First-principles data

Within DFT (r2SCAN), scandium nickel copper silicide (Sc2Ni3CuSi4) (No. 115) is found to have an interband ε2 (0.5 eV) of 40, an interband ε2 (0.75 eV) of 28, an interband ε2 (1 eV) of 30, an interband ε2 (1.25 eV) of 20, an interband ε2 (1.5 eV) of 12 and an interband ε2 (2 eV) of 12.

Y6Si2TeSe3 (No. 12) was studied in r²SCAN+rVV10, where its interband ε2 (3 eV) equals 7.3 and its interband ε2 (5 eV) equals 7.6.

Within DFT (r2SCAN), Sr3Mg2Cu4 intermetallic (No. 12) is found to have an interband ε2 (0.5 eV) of 104, an interband ε2 (0.75 eV) of 50, an interband ε2 (1 eV) of 28, an interband ε2 (1.25 eV) of 17, an interband ε2 (1.5 eV) of 13 and an interband ε2 (2 eV) of 7.7.

Within DFT (r2SCAN), KScCu2P2 (P-3m1) is found to have an interband ε2 (3 eV) of 13 and an interband ε2 (5 eV) of 5.9.

magnesium rhodium platinum boride (Mg2Rh4Pt2B) (No. 139) was studied in DFT (r2SCAN), where its interband ε2 (3 eV) equals 11 and its interband ε2 (5 eV) equals 5.4.

Sr2Pt3GaSn4 (P-4m2) was studied in DFT (r2SCAN), where its interband ε2 (0.5 eV) equals 59, its interband ε2 (0.75 eV) equals 36, its interband ε2 (1 eV) equals 25, its interband ε2 (1.25 eV) equals 28, its interband ε2 (1.5 eV) equals 22 and its interband ε2 (2 eV) equals 14.

palladium silver phosphide (Pd7AgP2) (No. 139) was studied in DFT (r2SCAN), where its interband ε2 (3 eV) equals 13 and its interband ε2 (5 eV) equals 5.5.

HfTa3Cr8 intermetallic (No. 156) was studied in DFT (r2SCAN), where its interband ε2 (0.5 eV) equals 55, its interband ε2 (0.75 eV) equals 57, its interband ε2 (1 eV) equals 41, its interband ε2 (1.25 eV) equals 34, its interband ε2 (1.5 eV) equals 37 and its interband ε2 (2 eV) equals 38.

Ag6Zn5Sn (P2/m) was studied in DFT (r2SCAN), where its interband ε2 (0.5 eV) equals 97, its interband ε2 (0.75 eV) equals 61, its interband ε2 (1 eV) equals 41, its interband ε2 (1.25 eV) equals 31, its interband ε2 (1.5 eV) equals 24 and its interband ε2 (2 eV) equals 15.

Within DFT (r2SCAN), Y2AgAl intermetallic (No. 123) is found to have an interband ε2 (3 eV) of 12 and an interband ε2 (5 eV) of 4.7.

CaNi3Zn2 intermetallic (No. 191) was studied in DFT (r2SCAN), where its interband ε2 (0.5 eV) equals 29, its interband ε2 (0.75 eV) equals 40, its interband ε2 (1 eV) equals 31, its interband ε2 (1.25 eV) equals 43, its interband ε2 (1.5 eV) equals 24 and its interband ε2 (2 eV) equals 13.

Within DFT (r2SCAN), LaMg6In2 intermetallic (No. 123) is found to have an interband ε2 (0.5 eV) of 65, an interband ε2 (0.75 eV) of 49, an interband ε2 (1 eV) of 52, an interband ε2 (1.25 eV) of 51, an interband ε2 (1.5 eV) of 36 and an interband ε2 (2 eV) of 22.

Within DFT (r2SCAN), Au12In3Al (P4/mmm) is found to have an interband ε2 (0.5 eV) of 38, an interband ε2 (0.75 eV) of 9.2, an interband ε2 (1 eV) of 6.4, an interband ε2 (1.25 eV) of 12, an interband ε2 (1.5 eV) of 13 and an interband ε2 (2 eV) of 10.

calcium palladium platinum germanide (CaPdPtGe2) (No. 129) was studied in DFT (r2SCAN), where its interband ε2 (0.5 eV) equals 42, its interband ε2 (0.75 eV) equals 62, its interband ε2 (1 eV) equals 43, its interband ε2 (1.25 eV) equals 30, its interband ε2 (1.5 eV) equals 24 and its interband ε2 (2 eV) equals 12.

sodium hafnium rhenium oxide (Na2HfReO6) (No. 87) was studied in DFT (r2SCAN), where its interband ε2 (3 eV) equals 0.64 and its interband ε2 (5 eV) equals 2.3.

Sr2Rh3PdSn4 intermetallic (No. 115) was studied in DFT (r2SCAN), where its interband ε2 (0.5 eV) equals 101, its interband ε2 (0.75 eV) equals 53, its interband ε2 (1 eV) equals 29, its interband ε2 (1.25 eV) equals 23, its interband ε2 (1.5 eV) equals 13 and its interband ε2 (2 eV) equals 10.

Within DFT (r2SCAN), Ba2PdGa4Ge3 (P-4m2) is found to have an interband ε2 (0.5 eV) of 85, an interband ε2 (0.75 eV) of 40, an interband ε2 (1 eV) of 37, an interband ε2 (1.25 eV) of 32, an interband ε2 (1.5 eV) of 20 and an interband ε2 (2 eV) of 21.

SrCa2LaCu intermetallic (No. 123) was studied in DFT (r2SCAN), where its interband ε2 (0.5 eV) equals 66, its interband ε2 (0.75 eV) equals 31, its interband ε2 (1 eV) equals 26, its interband ε2 (1.25 eV) equals 25, its interband ε2 (1.5 eV) equals 21 and its interband ε2 (2 eV) equals 9.4.

Within DFT (r2SCAN), SrPtSn3 intermetallic (No. 107) is found to have an interband ε2 (3 eV) of 14 and an interband ε2 (5 eV) of 6.3.

Within DFT (r2SCAN), Lu3BC3 (No. 63) is found to have an interband ε2 (0.5 eV) of 6.1, an interband ε2 (0.75 eV) of 5.2, an interband ε2 (1 eV) of 6.6, an interband ε2 (1.25 eV) of 9.6, an interband ε2 (1.5 eV) of 12 and an interband ε2 (2 eV) of 9.6.

V5Si2P (No. 140) was studied in DFT (r2SCAN), where its interband ε2 (3 eV) equals 13 and its interband ε2 (5 eV) equals 8.2.

Within DFT (r2SCAN), Y2MgRu intermetallic (No. 62) is found to have an interband ε2 (0.5 eV) of 68, an interband ε2 (0.75 eV) of 48, an interband ε2 (1 eV) of 36, an interband ε2 (1.25 eV) of 28, an interband ε2 (1.5 eV) of 23 and an interband ε2 (2 eV) of 20.

Within DFT (r2SCAN), strontium copper silicide (SrCu6Si2) (No. 123) is found to have an interband ε2 (3 eV) of 9.1 and an interband ε2 (5 eV) of 6.3.

Mg4Pt5Zn (P4/mmm) was studied in DFT (r2SCAN), where its interband ε2 (3 eV) equals 11 and its interband ε2 (5 eV) equals 5.1.

hafnium nickel arsenide (HfNi4As2) (No. 136) was studied in DFT (r2SCAN), where its interband ε2 (0.5 eV) equals 68, its interband ε2 (0.75 eV) equals 54, its interband ε2 (1 eV) equals 36, its interband ε2 (1.25 eV) equals 25, its interband ε2 (1.5 eV) equals 20 and its interband ε2 (2 eV) equals 13.

Sc3IrGa2 (P4/mmm) was studied in DFT (r2SCAN), where its interband ε2 (3 eV) equals 12 and its interband ε2 (5 eV) equals 11.

Y3RhPtIn3Ge (No. 174) was studied in DFT (r2SCAN), where its interband ε2 (0.5 eV) equals 24, its interband ε2 (0.75 eV) equals 23, its interband ε2 (1 eV) equals 24, its interband ε2 (1.25 eV) equals 19, its interband ε2 (1.5 eV) equals 24 and its interband ε2 (2 eV) equals 21.

Within DFT (r2SCAN), Ca5LaGa6 intermetallic (No. 65) is found to have an interband ε2 (3 eV) of 8.8 and an interband ε2 (5 eV) of 4.3.

Ni6GeB2 (Immm) was studied in DFT (r2SCAN), where its interband ε2 (0.5 eV) equals 106, its interband ε2 (0.75 eV) equals 73, its interband ε2 (1 eV) equals 41, its interband ε2 (1.25 eV) equals 29, its interband ε2 (1.5 eV) equals 25 and its interband ε2 (2 eV) equals 20.

VFe9Al2 (P4/mmm) was studied in DFT (r2SCAN), where its interband ε2 (3 eV) equals 15 and its interband ε2 (5 eV) equals 6.1.

Within DFT (r2SCAN), SrPdGe2 (R-3m) is found to have an interband ε2 (3 eV) of 8.9 and an interband ε2 (5 eV) of 5.9.

LaMgCu2 intermetallic (No. 166) was studied in DFT (r2SCAN), where its interband ε2 (0.5 eV) equals 34, its interband ε2 (0.75 eV) equals 35, its interband ε2 (1 eV) equals 25, its interband ε2 (1.25 eV) equals 24, its interband ε2 (1.5 eV) equals 20 and its interband ε2 (2 eV) equals 15.